Formula  Symmetry  Case  experiment  Theory  Remark  Result
orthorhombic Ta₂Zn₃Al₃  Pmmm, No. 47  -  -  DFT-r2SCAN  -  interband ε_2 at 0.5 eV 22; interband ε_2 at 0.75 eV 20; interband ε_2 at 1 eV 19; interband ε_2 at 1.25 eV 18; interband ε_2 at 1.5 eV 16; interband ε_2 at 2 eV 16
marcasite-type copper diselenide (101)/orthorhombic ruthenium diarsenide (101) stack  -  -  -  r2SCAN+rVV10  -  closest atomic contact across the interface 2.46 Å; interface dipole barrier 0.28 eV
tetragonal ordered PrDyBiO₄Br₀.₅Cl₀.₅  P4mm, No. 99  -  -  DFT-r2SCAN  4f moments left out  net magnetization 0.00 μB per atom
Ti2NbTe2  I4/mmm  -  -  vdW-DF2  -  enthalpy of formation -0.43 eV per atom
hexagonal TiS₂  P6₃mc, No. 186  -  TiS2 (P-3m1): band gap = 0.2 eV (approximate, degenerate semiconductor)  HSE06+D3(BJ)  -  calculated VBM–CBM gap 0.54 eV
tetragonal Hf₂TaCo  P4/mmm, No. 123  -  -  DFT-r2SCAN  -  net magnetization 0.23 μB per atom
orthorhombic Cs₂Zn₃Te₄  Ibam, No. 72  -  -  r2SCAN+rVV10  -  mean atomic volume 34.0 Å³/atom
Tl2CaCdF6  P4/mmm  -  -  DFT-r2SCAN  -  enthalpy of formation -2.75 eV per atom
rhombohedral WRuCoAl₉  R3, No. 146  -  -  PET-OMat-S (machine-learned potential)  -  enthalpy of formation -0.24 eV per atom
rhombohedral MgTiN₂  R3̄m, No. 166  -  -  DFT-HSE06  doubtful: it includes the strain energy of another functional's geometry  enthalpy of formation -1.50 eV per atom
Cs3CaNp2O9  P3m1  -  -  r2SCAN+U  -  enthalpy of formation -2.63 eV per atom
cubic Sc₃Ni₆Ga₂  Im3̄m, No. 229  -  -  DFT-r2SCAN  -  Bader volume averaged over Sc sites 12.9 Å3; Bader volume averaged over Ni sites 13.6 Å3; Bader volume averaged over Ga sites 17.6 Å3
orthorhombic Ge₃O₄  Pbam, No. 55  (010) surface, t_film = 16.7 Å  -  DFT-HSE06  -  VBM depth below vacuum 6.17 eV
orthorhombic ordered LaPd₃As₀.₅P₀.₅  Pmmn, No. 59  -  -  DFT-r2SCAN  -  principal EFG component V_zz at the La site 3.32 ×10²¹ V/m²; asymmetry parameter of the electric field gradient at La 0.38; absolute value of eQV_zz/h at the lanthanum nucleus 16.6 MHz; frequency of the uppermost La NQR line 3.49 MHz; principal EFG component V_zz at the As site 4.18 ×10²¹ V/m²; asymmetry parameter of the electric field gradient at As 0.97
orthorhombic RaPb(SO₄)₂  Pmc2₁, No. 26  -  -  DFT-r2SCAN  -  energy above the convex hull 9 meV atom⁻¹; cohesive energy 4.73 eV per atom; calculated density 6.04 g/cm³; ΔH_f (incl. SOC) -1.958 eV per atom
orthorhombic LaMg₆In₆  Immm, No. 71  -  -  DFT-r2SCAN  -  absorption cross section per particle volume (C_abs/V) for a small sphere immersed in water, 400 to 700 nm 9.4 μm²/μm³; absorption cross section per particle volume (C_abs/V) for a small sphere immersed in water, 700 to 1350 nm 2.9 μm²/μm³
monoclinic Li₅OsO₆  C2/m, No. 12  -  -  DFT-r2SCAN  -  B/G 1.37; compressional wave velocity 5.98 km/s; v_t 3.64 km/s; Debye-averaged speed of sound 4.02 km/s; Debye temperature 585 K; κ_L,min 1.8 W m-1 K-1
orthorhombic Tl₂Zn₃Te₄  Ibam, No. 72  (001) surface  -  r2SCAN+rVV10  may be polar  surface energy 0.56 J m-2
NbMnCoRu  F-43m  -  -  DFT-r2SCAN  -  mean net atomic charge of Nb from Bader analysis 1.17 e; mean net atomic charge of Mn from Bader analysis 0.54 e; mean net atomic charge of Co from Bader analysis -0.50 e; mean net atomic charge of Ru from Bader analysis -1.21 e
tetragonal Y₄ScTe₅  I4/mmm, No. 139  -  -  r2SCAN+rVV10  -  mean atomic volume 28.2 Å³/atom
monoclinic La₅Ag₅Zn₂  C2/m, No. 12  -  -  DFT-r2SCAN  -  Fermi-level density of states 0.85 per eV per atom
In₀.₄₃₇₅Al₀.₅Ga₀.₀₆₂₅P–AlP₀.₃₇₅As₀.₆₂₅ heterointerface, (110) orientation, at the in-plane lattice constant of GaAs  -  -  -  HSE06 with spin–orbit coupling  -  valence band discontinuity ΔE_v (positive if higher in the first layer) -0.091 eV; calculated energy gap of the first layer 2.187 eV; calculated energy gap of the second layer 1.986 eV
cubic UB₁₂  Fm3̄m, No. 225  (331) surface  -  DFT-r2SCAN  -  surface energy 3.35 J m-2
triclinic ScPSe₂S₂  P1̄, No. 2  p-type conduction  -  HSE06 with spin–orbit coupling  -  absolute Seebeck coefficient S(T = 900 K) at doping level N = 1e+18 cm⁻³ 760 μV K⁻¹; absolute Seebeck coefficient S(T = 900 K) at doping level N = 1e+19 cm⁻³ 562 μV K⁻¹; absolute Seebeck coefficient S(T = 900 K) at doping level N = 1e+20 cm⁻³ 364 μV K⁻¹; absolute Seebeck coefficient S(T = 900 K) at doping level N = 1e+21 cm⁻³ 172 μV K⁻¹